r²SCAN+rVV10 with HSE06 band edges run on I41/a CaZnF4(001) on Pmc21 InGaN2(010) [wurtzite (10-10)] finished: valence band offset (CaZnF4 relative to InGaN2) = -4.97 eV, conduction band offset (CaZnF4 relative to InGaN2) = 1.25 eV
r²SCAN+rVV10 with HSE06 band edges run on LaNbO4(110) (C2/c) with a SrWO4(101) (I41/a) overlayer finished: valence band offset (SrWO4 relative to LaNbO4) = -0.416 eV, conduction band offset (SrWO4 relative to LaNbO4) = 0.272 eV
r²SCAN+rVV10 with HSE06 band edges run on YF3(101) (Pnma) with a Cu2CdSiSe4(010) (Pmn21) overlayer finished: valence band offset (Cu2CdSiSe4 relative to YF3) = 5.29 eV, conduction band offset (Cu2CdSiSe4 relative to YF3) = -3.45 eV
r²SCAN+rVV10 with HSE06 band edges run on Ca2Ta2O7(100) (Fd-3m) with a Cs2S(100) (Pnma) overlayer finished: valence band offset (Cs2S relative to Ca2Ta2O7) = 1.28 eV, conduction band offset (Cs2S relative to Ca2Ta2O7) = 0.789 eV
r²SCAN+rVV10 with HSE06 band edges run on AgGaS2(103) (I-42d) with an AgAlS2(103) (I-42d) overlayer, lattice match 4 (remark: not checked against measurements) finished: valence band offset (AgAlS2 relative to AgGaS2) = -0.37 eV, conduction band offset (AgAlS2 relative to AgGaS2) = 0.55 eV
r²SCAN+rVV10 with HSE06 band edges run on BeS(110) (F-43m) with a CaMoO4(112) (I41/a) overlayer finished: valence band offset (CaMoO4 relative to BeS) = -2.40 eV, conduction band offset (CaMoO4 relative to BeS) = -1.66 eV
r²SCAN+rVV10 with HSE06 band edges run on PtS2(0001) (P-3m1) with a PbZrO3(011) (Pbam) overlayer finished: valence band offset (PbZrO3 relative to PtS2) = -1.10 eV, conduction band offset (PbZrO3 relative to PtS2) = 1.23 eV
r²SCAN+rVV10 with HSE06 band edges run on R3m MoS2(0001) on I-42d CuAlS2(101) finished: valence band offset (MoS2 relative to CuAlS2) = 0.29 eV, conduction band offset (MoS2 relative to CuAlS2) = -1.43 eV
r²SCAN+rVV10 with HSE06 band edges run on LiNbO2(0001) (P63/mmc) with a RbAlF4(001) (P4/mbm) overlayer finished: valence band offset (RbAlF4 relative to LiNbO2) = -7.02 eV, conduction band offset (RbAlF4 relative to LiNbO2) = 0.28 eV
r²SCAN+rVV10 with HSE06 band edges run on GeSe(001) (Pnma) with a SrZn2As2(0001) (P-3m1) overlayer finished: valence band offset (SrZn2As2 relative to GeSe) = 0.22 eV, conduction band offset (SrZn2As2 relative to GeSe) = -0.02 eV
r²SCAN+rVV10 with HSE06 band edges run on P212121 Ag2SiO3(001) on P4/mmm K2PtCl4(001) finished: valence band offset (Ag2SiO3 relative to K2PtCl4) = 0.61 eV, conduction band offset (Ag2SiO3 relative to K2PtCl4) = -0.44 eV
r²SCAN+rVV10 with HSE06 band edges run on TeO3(01-12) (R-3c) with a C(100) (Fd-3m) overlayer finished: valence band offset (C relative to TeO3) = 0.535 eV, conduction band offset (C relative to TeO3) = 2.69 eV
r²SCAN+rVV10 with HSE06 band edges run on Si(111) (Fd-3m) with a BaHBr(001) (P4/nmm) overlayer finished: valence band offset (BaHBr relative to Si) = -1.90 eV, conduction band offset (BaHBr relative to Si) = 1.07 eV
r²SCAN+rVV10 with HSE06 band edges run on P4/nmm BaHfN2(001) on F-43m ScPdSb(100) finished: valence band offset (BaHfN2 relative to ScPdSb) = -0.27 eV, conduction band offset (BaHfN2 relative to ScPdSb) = 1.47 eV
r²SCAN+rVV10 with HSE06 band edges run on Fm-3m SrF2(111) on Pa-3 SrN2O6(111) finished: valence band offset (SrF2 relative to SrN2O6) = -0.153 eV, conduction band offset (SrF2 relative to SrN2O6) = 3.14 eV
r²SCAN+rVV10 with HSE06 band edges run on TiNiSn(100) (F-43m) with a Ga2O3(100) (C2/m) overlayer finished: valence band offset (Ga2O3 relative to TiNiSn) = -3.36 eV, conduction band offset (Ga2O3 relative to TiNiSn) = 0.21 eV
r²SCAN+rVV10 with HSE06 band edges run on P(010) (Cmce) with a NaCl(110) (Fm-3m) overlayer finished: valence band offset (NaCl relative to P) = -3.00 eV, conduction band offset (NaCl relative to P) = 3.29 eV
r²SCAN+rVV10 with HSE06 band edges run on Fm-3m K2O(110) on F-43m HfPdSn(110) finished: valence band offset (K2O relative to HfPdSn) = -3.20 eV, conduction band offset (K2O relative to HfPdSn) = -0.568 eV
r²SCAN+rVV10 with HSE06 band edges run on MgO(100) (Fm-3m) with an Ag3PO4(100) (P-43n) overlayer finished: valence band offset (Ag3PO4 relative to MgO) = 0.26 eV, conduction band offset (Ag3PO4 relative to MgO) = -4.66 eV
r²SCAN+rVV10 with HSE06 band edges run on ZrO2(100) (P42/nmc) with a SrSb2O6(10-12) (P-31m) overlayer finished: valence band offset (SrSb2O6 relative to ZrO2) = -0.710 eV, conduction band offset (SrSb2O6 relative to ZrO2) = -1.55 eV
r²SCAN+rVV10 with HSE06 band edges run on P2O5(100) (Pnma) with a KPrO2(10-14) (R-3m) overlayer (remark: 4f levels left out) finished: valence band offset (KPrO2 relative to P2O5) = 6.07 eV, conduction band offset (KPrO2 relative to P2O5) = 3.49 eV
r²SCAN+rVV10 with HSE06 band edges run on ZnTe(110) (F-43m) with a Li2Se(110) (Fm-3m) overlayer finished: valence band offset (Li2Se relative to ZnTe) = -1.47 eV, conduction band offset (Li2Se relative to ZnTe) = 0.174 eV
r²SCAN+rVV10 with HSE06 band edges run on NdOBr(001) (P4/nmm) with a Ge3N4(10-10) (P31c) overlayer (remark: 4f levels left out) finished: valence band offset (Ge3N4 relative to NdOBr) = 2.07 eV, conduction band offset (Ge3N4 relative to NdOBr) = 0.40 eV
r²SCAN+rVV10 with HSE06 band edges run on ScTaO4(010) (P2/c) with a ZnPdF6(01-12) (R-3) overlayer finished: valence band offset (ZnPdF6 relative to ScTaO4) = -2.74 eV, conduction band offset (ZnPdF6 relative to ScTaO4) = -4.63 eV
r²SCAN+rVV10 with HSE06 band edges run on CdZnTe2(112) (P-4m2) [zincblende (110)] with a Ba2BiSbO6(10-14) (R-3) overlayer finished: valence band offset (Ba2BiSbO6 relative to CdZnTe2) = -1.32 eV
r²SCAN+rVV10 with HSE06 band edges run on PrOBr(001) (P4/nmm) with a MgO(100) (Fm-3m) overlayer (remark: 4f levels left out) finished: valence band offset (MgO relative to PrOBr) = 1.66 eV, conduction band offset (MgO relative to PrOBr) = 2.98 eV
r²SCAN+rVV10 with HSE06 band edges run on Na3Sb(0001) (P63/mmc) with a CuPN2(100) (I-42d) overlayer finished: valence band offset (CuPN2 relative to Na3Sb) = -0.73 eV, conduction band offset (CuPN2 relative to Na3Sb) = 1.67 eV
r²SCAN+rVV10 with HSE06 band edges run on Sr3Ti2O7(001) (I4/mmm) with a SiC(100) (F-43m) overlayer finished: valence band offset (SiC relative to Sr3Ti2O7) = 0.159 eV, conduction band offset (SiC relative to Sr3Ti2O7) = -1.07 eV
r²SCAN+rVV10 with HSE06 band edges run on CsPbF3(100) (Pm-3m) with a Ca4Sb2O(001) (I4/mmm) overlayer, lattice match 3 finished: valence band offset (Ca4Sb2O relative to CsPbF3) = 1.24 eV, conduction band offset (Ca4Sb2O relative to CsPbF3) = -0.161 eV
r²SCAN+rVV10 with HSE06 band edges run on GaN(100) (F-43m) with a BaO(100) (Fm-3m) overlayer finished: valence band offset (BaO relative to GaN) = -1.32 eV, conduction band offset (BaO relative to GaN) = -1.10 eV
r²SCAN+rVV10 with HSE06 band edges run on Ba2ZnO3(010) (C2/c) with a BaSnO3(110) (Pm-3m) overlayer, lattice match 2 finished: valence band offset (BaSnO3 relative to Ba2ZnO3) = -2.05 eV, conduction band offset (BaSnO3 relative to Ba2ZnO3) = -3.94 eV
r²SCAN+rVV10 with HSE06 band edges run on SnO2(100) (P42/mnm) with a MoTe2(0001) (P63/mmc) overlayer finished: valence band offset (MoTe2 relative to SnO2) = 2.90 eV, conduction band offset (MoTe2 relative to SnO2) = 1.26 eV